Q: What does r²SCAN+rVV10 give for Cs2ZrSe3 (space group Cmcm)?
A: The unit-cell volume is 883.4 Å³ and the number of atoms in the cell is 24.

Task: estimate the r2SCAN result for LuAl<sub>3</sub>O<sub>6</sub> (space group Pnma, orthorhombic).
Answer: unit-cell volume (Z = 8) 757.6 Å³

Task: estimate the PET-MAD-S 1.6 (machine-learned potential) result for YGaS<sub>2</sub>H<sub>2</sub> (space group Pmm2, orthorhombic).
Answer: unit-cell volume (6 atoms) 82.78 Å³

Task: estimate the HISS+SOC result for TaHfRu<sub>6</sub> (space group P4/mmm, tetragonal).
Answer: unit-cell volume (8 atoms) 115.9 Å³